Computed values

Within r2SCAN+rVV10, glassy germanium-selenium (39 at.% Ge and 61 at.% Se) (remark: a learned potential made the glass) is found to have a mass density ρm of 4.451 g/cc, a Young's modulus E of 20.970 GPa, a mean coordination number ⟨r⟩ of 2.743, an average bond length d_avg of 2.404 angstrom and a formation energy of -0.185 eV per atom.
Within r²SCAN, orthorhombic La4Pd3Cu (space group Pmm2) is found to have a mass per unit volume of 7.62 g/cc, a ΔE vs. competing phases of 8 meV/atom, an E_coh per atom of 4.66 eV per atom and a DOS at the Fermi level of 0.86 per eV per atom.
Within r²SCAN, tetragonal Au2RuSn (space group P4/mmm) is found to have a mass per unit volume of 14.88 g/cc, an E_coh per atom of 3.99 eV per atom and a DOS at the Fermi level of 0.412 per eV per atom.
Within r²SCAN, non-crystalline cobalt-gallium-zirconium (68 at.% Co, 20 at.% Ga and 12 at.% Zr) (remark: a learned potential made the glass) is found to have a mass density ρm of 8.336 g/cc and a formation energy of -0.078 eV per atom.
glassy ZTO (Sn:Zn = 66:34) was studied in r2SCAN+rVV10 (remark: a learned potential made the glass), where its dens. equals 6.34 g/cc.
Within r²SCAN, GeW2O6 (space group Pmc21) is found to have a mass per unit volume of 7.61 g/cc, a ΔE vs. competing phases of 146 meV/atom, an E_coh per atom of 6.02 eV per atom and a DOS at the Fermi level of 0.31 per eV per atom.
In the lab, CuSe (P63/mmc) shows a density of 6 g/cm³ and a cohesive energy of 603 kJ/mol (heats of formation). CuSe (space group P4/nmm) was studied in r²SCAN, where its mass per unit volume equals 6.04 g/cc, its E_coh per atom equals 3.34 eV per atom and its DOS at the Fermi level equals 0.711 per eV per atom.
Within r2SCAN+rVV10, glassy germanium-tellurium (41 at.% Ge and 59 at.% Te) (remark: a learned potential made the glass) is found to have a mass density ρm of 5.516 g/cc, a Young's modulus E of 26.979 GPa, a mean coordination number ⟨r⟩ of 2.840, an average bond length d_avg of 2.704 angstrom and a formation energy of 0.055 eV per atom.
Within r²SCAN, orthorhombic LaCo2GeN (space group Cmcm) is found to have a mass per unit volume of 7.73 g/cc, a ΔE vs. competing phases of 61 meV/atom, an E_coh per atom of 5.04 eV per atom and a DOS at the Fermi level of 0.50 per eV per atom.
Within r²SCAN, tetragonal Ba4MgAg (space group P4/mmm) is found to have a mass per unit volume of 3.98 g/cc.
orthorhombic La3SbO7 (space group Cmcm) was studied in r²SCAN, where its mass per unit volume equals 6.53 g/cc, its ΔE vs. competing phases equals -77 meV/atom and its E_coh per atom equals 6.27 eV per atom.
Within HSE06, orthorhombic Sr2GaGeP (space group Cmc21) is found to have a mass per unit volume of 4.30 g/cc and a ΔE vs. competing phases of 99 meV/atom.
Within r²SCAN, orthorhombic GaRuO4 (space group Pnc2) is found to have a mass per unit volume of 6.40 g/cc, a ΔE vs. competing phases of 9 meV/atom and an E_coh per atom of 4.88 eV per atom.
trigonal BaSn2AsN (space group P3m1) was studied in r²SCAN, where its mass per unit volume equals 5.41 g/cc, its ΔE vs. competing phases equals 259 meV/atom, its E_coh per atom equals 3.55 eV per atom and its DOS at the Fermi level equals 0.08 per eV per atom.
stannite Ag2CdGeSe4 was studied in r2SCAN+rVV10, where its mass per unit volume equals 5.72 g/cc, its ΔE vs. competing phases equals 21 meV/atom and its E_coh per atom equals 3.15 eV per atom.
Within r2SCAN+rVV10, monoclinic Pt3SnSe6 (space group Pm) (no spin) is found to have a mass per unit volume of 9.01 g/cc, an E_coh per atom of 4.26 eV per atom and a DOS at the Fermi level of 0.075 per eV per atom.
Within a learned potential, glassy La24.8Si14O53.2N8 is found to have a ρ_mass of 5.224 g/cc, a total atomic number density of 65.462 atoms/nm³ and a mean cation coordination number of 5.985.
glassy germanium-tellurium-selenium (16 at.% Ge, 20 at.% Te and 64 at.% Se) was studied in r2SCAN+rVV10 (remark: a learned potential made the glass), where its mass density ρm equals 4.550 g/cc, its Young's modulus E equals 14.491 GPa, its mean coordination number ⟨r⟩ equals 2.353, its average bond length d_avg equals 2.452 angstrom and its formation energy equals -0.051 eV per atom.
monoclinic YZn3GaBi4 (space group Pm) was studied in r2SCAN+rVV10, where its mass per unit volume equals 8.58 g/cc, its ΔE vs. competing phases equals 76 meV/atom, its E_coh per atom equals 2.72 eV per atom and its DOS at the Fermi level equals 0.26 per eV per atom.
hexagonal antiperovskite Ba3SbN was studied in r²SCAN, where its mass per unit volume equals 5.45 g/cc, its ΔE vs. competing phases equals -123 meV/atom and its E_coh per atom equals 3.77 eV per atom.
cubic Mn3AlC (space group Pm-3m) was studied in r²SCAN, where its mass per unit volume equals 5.45 g/cc, its ΔE vs. competing phases equals -8 meV/atom, its E_coh per atom equals 4.36 eV per atom and its DOS at the Fermi level equals 0.51 per eV per atom.
hexagonal Ag2TiO3 (space group P63/mcm) was studied in r2SCAN+U, where its mass per unit volume equals 6.44 g/cc and its ΔE vs. competing phases equals 13 meV/atom.
In the lab, PtS2 (P-3m1) shows a density of 7.66 g/cm³ (298 K) and a cohesive energy of 4.25 eV per atom (heats of formation). orthorhombic PtS2 (space group Cmmm) was studied in r2SCAN+rVV10, where its mass per unit volume equals 7.07 g/cc, its E_coh per atom equals 4.04 eV per atom and its DOS at the Fermi level equals 0.822 per eV per atom.
Within r²SCAN, orthorhombic CaYAl3O7 (space group Cmm2) is found to have a mass per unit volume of 3.59 g/cc.
Within r²SCAN, antiperovskite Li3OCl is found to have a mass per unit volume of 2.10 g/cc, a ΔE vs. competing phases of 25 meV/atom and an E_coh per atom of 3.77 eV per atom.
MnPt12In3 (space group Im-3m) was studied in r²SCAN, where its mass per unit volume equals 17.89 g/cc, its ΔE vs. competing phases equals 11 meV/atom, its E_coh per atom equals 5.36 eV per atom and its DOS at the Fermi level equals 0.84 per eV per atom.
Within r²SCAN, tetragonal TiNbCoAl5 (space group P4/mmm) is found to have a mass per unit volume of 4.644 g/cc, an average nearest-neighbor distance of 2.666 angstrom, a unit cell dimension a of 3.770 angstrom, a length of lattice vector c of 8.419 angstrom and an average Co-site bond length (12 nearest neighbors) of 2.723 angstrom.
Within r²SCAN, rhombohedral Lu4Mg3O9 (space group R32) is found to have a mass per unit volume of 7.30 g/cc, a ΔE vs. competing phases of 232 meV/atom and an E_coh per atom of 6.30 eV per atom.
orthorhombic ScTa6Ge (space group Pmmm) was studied in r²SCAN, where its mass per unit volume equals 13.86 g/cc, its ΔE vs. competing phases equals 164 meV/atom, its E_coh per atom equals 7.05 eV per atom and its DOS at the Fermi level equals 0.81 per eV per atom.
tetragonal La2Y2Ge2O (space group I4/mmm) was studied in r²SCAN, where its mass per unit volume equals 5.991 g/cc, its average nearest-neighbor distance equals 2.692 angstrom, its unit cell dimension a equals 4.572 angstrom, its length of lattice vector c equals 16.36 angstrom and its average Ge-site bond length (9 nearest neighbors) equals 3.214 angstrom.
Within r2SCAN+rVV10, glassy Ti-doped Ta2O5 (7 cation % Ti) (remark: a learned potential made the glass) is found to have a dens. of 7.24 g/cc.
Within r2SCANh, Ag16Be7Ge8VS32 (space group C2) is found to have a mass per unit volume of 4.48 g/cc.